DFT results

formula; space group; theory; remark; result
TiTaAl2; I4/mmm; r2SCAN meta-GGA; -; unit cell volume (Z = 2) 129.7 Å³
PbSi4C5; P3m1; GFN1-xTB (tight binding); -; unit cell volume (Z = 1) 123.2 Å³
CoNi2Zn; P4mm; MACE-MPA-0 (machine-learned potential); -; "unit cell volume (Z = 1) 46.22 Å³; volume per atom 11.55 Å³"
Li2PbGeTe4; I-42m; rev-vdW-DF2; -; "unit cell volume 488.7 Å³; number of atoms in the cell 16"
B2 TiPt; -; PET-OMAD-S (machine-learned potential); -; "unit cell volume 30.89 Å³; number of atoms in the cell 2; volume per atom 15.44 Å³"
Cd2GaAlAs2S2; P2_1; r2SCAN meta-GGA; -; "unit cell volume 382.2 Å³; number of formula units Z 2"
CaMgOS; R3m; DFT (PBEsol); doubtful: the cell's symmetry or starting geometry may have kept it from a lower structure; "unit cell volume (hexagonal axes) 185.7 Å³; number of atoms in the cell 12"
GaLu3O6; R3; MACE-MPA-0 (machine-learned potential); -; unit cell volume (hexagonal axes, Z = 3) 379.6 Å³
AgHgAl2O4; P-6m2; DFT (PBEsol); -; "unit cell volume (Z = 1) 92.54 Å³; volume per atom 11.57 Å³"
C14H6Mn2O6; P-1; rVV10; -; "unit cell volume 324.2 Å³; number of atoms in the cell 28"
CeP; Fm-3m; DFT (PBE); -; unit cell volume (Z = 4) 195.7 Å³
Sr2YScAg4Zn4; C2/m; DFT (PBEsol); -; "unit cell volume 528.9 Å³; number of atoms in the cell 24"